{"formula": "Y2Pd3CuGa4", "sg": "#115", "xc": "r2SCAN meta-GGA", "Pd–Ga nearest-neighbor distance [Å]": 2.45, "Cu–Ga nearest-neighbor distance [Å]": 2.47, "Y–Pd nearest-neighbor distance [Å]": 3.17}
{"formula": "Cs2SnTe4", "sg": "#62", "xc": "r2SCAN+rVV10", "energy above the hull (EAH) [meV atom⁻¹]": 0.0, "cohesive energy [eV/atom]": 2.93, "crystal density [g/cm^3]": 5.11, "E_form (SOC) [eV/atom]": -0.776, "measured": "Cs2SnTe4 (orthorhombic): density = 5.04 g/cm³ (single crystal, calculated from lattice parameters, X-ray)"}
{"formula": "Ag3Ga2Sn2", "sg": "#2", "xc": "r2SCAN meta-GGA", "silver 4d density of states at the Fermi energy per eV per silver atom": 0.050, "gallium 4s density of states at the Fermi energy per eV per gallium atom": 0.084, "gallium 4p density of states at the Fermi energy per eV per gallium atom": 0.37, "tin 5s density of states at the Fermi energy per eV per tin atom": 0.071, "tin 5p density of states at the Fermi energy per eV per tin atom": 0.43}
{"formula": "BeO", "sg": "#176", "xc": "DFT (PBEsol)", "speed of sound (shear waves, polycrystal) [km s⁻¹]": 6.216, "Debye temperature derived from elastic moduli [K]": 1022, "measured": "BeO (P63mc): transverse speed of sound = 7059 m/s, or 7.059 km/s (ceramic, 99.5% pure, density 2.86 g/cm3, goniometric acoustic velocity), Debye temperature = 1173 K"}